r²SCAN+rVV10 predicts that PbO (space group Pnma) has a constant-volume heat capacity at 50 K of 17.2 J/(mol K), a constant-volume heat capacity at 100 K of 28.0 J/(mol K), a constant-volume heat capacity at 200 K of 40.0 J/(mol K), a constant-volume heat capacity at 298 K of 44.6 J/(mol K), a constant-volume heat capacity at 600 K of 48.4 J/(mol K) and a constant-volume heat capacity at 1000 K of 49.4 J/(mol K). Measurements on PbO (red, tetragonal, P4/nmm) find a heat capacity of 45.81 J/(mol K) (298 K).
r²SCAN predicts that Ba2Ru7O18 (space group P-1) has a constant-volume heat capacity at 50 K of 70 J/(mol K), a constant-volume heat capacity at 100 K of 192 J/(mol K), a constant-volume heat capacity at 200 K of 397 J/(mol K), a constant-volume heat capacity at 298 K of 510 J/(mol K), a constant-volume heat capacity at 600 K of 624 J/(mol K) and a constant-volume heat capacity at 1000 K of 653 J/(mol K).
r²SCAN+rVV10 gives the cesium dysprosium sulfide CsDyS2 (space group R-3m, #166) a constant-volume heat capacity at 50 K of 36.8 J/(mol K), a constant-volume heat capacity at 100 K of 66.8 J/(mol K), a constant-volume heat capacity at 200 K of 88.4 J/(mol K), a constant-volume heat capacity at 298 K of 94.4 J/(mol K), a constant-volume heat capacity at 600 K of 98.4 J/(mol K) and a constant-volume heat capacity at 1000 K of 99.2 J/(mol K).
r²SCAN gives intermetallic Ni3Cu (space group P4/mmm, #123) a constant-volume heat capacity at 50 K of 14.4 J/(mol K), a constant-volume heat capacity at 100 K of 51.6 J/(mol K), a constant-volume heat capacity at 200 K of 82.8 J/(mol K), a constant-volume heat capacity at 298 K of 91.6 J/(mol K), a constant-volume heat capacity at 600 K of 97.6 J/(mol K) and a constant-volume heat capacity at 1000 K of 99.2 J/(mol K).
r²SCAN predicts that the calcium ruthenium hydride Ca2RuH6 (space group Fm-3m, #225) has a constant-volume heat capacity at 50 K of 16.2 J/(mol K), a constant-volume heat capacity at 100 K of 46.8 J/(mol K), a constant-volume heat capacity at 200 K of 81.0 J/(mol K), a constant-volume heat capacity at 298 K of 108.9 J/(mol K), a constant-volume heat capacity at 600 K of 163.8 J/(mol K) and a constant-volume heat capacity at 1000 K of 195.3 J/(mol K).
r²SCAN gives the strontium hafnium oxide Sr6HfO8 (space group Fm-3m, #225) a constant-volume heat capacity at 50 K of 64 J/(mol K), a constant-volume heat capacity at 100 K of 162 J/(mol K), a constant-volume heat capacity at 200 K of 278 J/(mol K), a constant-volume heat capacity at 298 K of 322 J/(mol K), a constant-volume heat capacity at 600 K of 360 J/(mol K) and a constant-volume heat capacity at 1000 K of 369 J/(mol K).
r²SCAN predicts that the rubidium lanthanum iridium oxide RbLa9Ir4O24 (space group I4/m, #87) has a constant-volume heat capacity at 50 K of 182 J/(mol K), a constant-volume heat capacity at 100 K of 388 J/(mol K), a constant-volume heat capacity at 200 K of 650 J/(mol K), a constant-volume heat capacity at 298 K of 775 J/(mol K), a constant-volume heat capacity at 600 K of 897 J/(mol K) and a constant-volume heat capacity at 1000 K of 927 J/(mol K).
r²SCAN gives the calcium silver fluoride Ca4Ag3F12 (space group Im-3, #204) a constant-volume heat capacity at 50 K of 131 J/(mol K), a constant-volume heat capacity at 100 K of 256 J/(mol K), a constant-volume heat capacity at 200 K of 384 J/(mol K), a constant-volume heat capacity at 298 K of 428 J/(mol K), a constant-volume heat capacity at 600 K of 462 J/(mol K) and a constant-volume heat capacity at 1000 K of 469 J/(mol K).
r²SCAN gives witherite (BaCO3) (space group Pnma) a constant-volume heat capacity at 50 K of 23.5 J/(mol K), a constant-volume heat capacity at 100 K of 50.5 J/(mol K), a constant-volume heat capacity at 200 K of 71.0 J/(mol K), a constant-volume heat capacity at 298 K of 82.5 J/(mol K), a constant-volume heat capacity at 600 K of 104.5 J/(mol K) and a constant-volume heat capacity at 1000 K of 115.5 J/(mol K). In experiments on it, the heat capacity is 86 J/(mol K) (298 K).
r²SCAN gives La8O8Te3Se (space group P4/mmm, #123) a constant-volume heat capacity at 50 K of 148 J/(mol K), a constant-volume heat capacity at 100 K of 272 J/(mol K), a constant-volume heat capacity at 200 K of 394 J/(mol K), a constant-volume heat capacity at 298 K of 444 J/(mol K), a constant-volume heat capacity at 600 K of 484 J/(mol K) and a constant-volume heat capacity at 1000 K of 494 J/(mol K).
r²SCAN predicts that Ca2GeB2O7 (space group P-421m) has a constant-volume heat capacity at 50 K of 16 J/(mol K), a constant-volume heat capacity at 100 K of 65 J/(mol K), a constant-volume heat capacity at 200 K of 143 J/(mol K), a constant-volume heat capacity at 298 K of 193 J/(mol K), a constant-volume heat capacity at 600 K of 259 J/(mol K) and a constant-volume heat capacity at 1000 K of 283 J/(mol K).
r²SCAN+rVV10 predicts that NaAcS2 (space group I41/amd) has a constant-volume heat capacity at 50 K of 34.4 J/(mol K), a constant-volume heat capacity at 100 K of 68.0 J/(mol K), a constant-volume heat capacity at 200 K of 89.2 J/(mol K), a constant-volume heat capacity at 298 K of 94.8 J/(mol K), a constant-volume heat capacity at 600 K of 98.4 J/(mol K) and a constant-volume heat capacity at 1000 K of 99.2 J/(mol K).